DFT results

Calculations on YHCl2 (P6_3/mmc) with LDA yield a volume of the unit cell (8 atoms) of 146.4 Å³ and a volume per atom of 18.29 Å³.
With SevenNet-0 (machine-learned potential), we obtain for Sc3GeC (Pm-3m) a volume of the unit cell (Z = 1) of 86.76 Å³ and a volume per atom of 17.35 Å³.